Calculated properties

* Mg3N4Tc (Pmn21): DFT-r2SCAN ρ_calc 3.69 g/cm3, energy above the convex hull of competing phases 3 meV/atom, crystal binding energy relative to isolated atoms 4.54 eV per atom, electronic density of states at the Fermi level N(E_F) 0.30 per eV per atom